Simulation summary

Calculations on Mo9Ni7P6 (P-1) with DFT-r2SCAN yield a resistivity times mean free path along worst axis of 28.8 ×10⁻¹⁶ Ω m².

With DFT-r2SCAN, we obtain for Mg2AgSn (P4/mmm, No. 123) a resistivity times mean free path along worst axis of 11.7 ×10⁻¹⁶ Ω m².